Calculated properties

Crystal, Symmetry, Case, Theory, Remark, Highest-frequency Γ mode without LO–TO splitting [cm⁻¹]
Al4S3Se3, "Cm, monoclinic", +0.5% uniaxial strain along [001], HSE06+D3(BJ), without LO-TO splitting, 525
ZnGa2GeO6, P-3m1, -, BEEF-vdW, without LO-TO splitting, 755